Computed values

trigonal As$_{2}$SrZn$_{2}$ in #164 / DFT (r2SCAN) / hole Fröhlich polaron binding energy 13 meV / electron polaron binding energy (Fröhlich model) 11 meV
BaSi6N8 in Imm2 / DFT (r2SCAN) / hole Fröhlich polaron binding energy 193 meV / electron polaron binding energy (Fröhlich model) 149 meV
orthorhombic AgScSe$_{2}$ in #19 / DFT (r2SCAN) / hole Fröhlich polaron binding energy 30 meV / electron polaron binding energy (Fröhlich model) 47 meV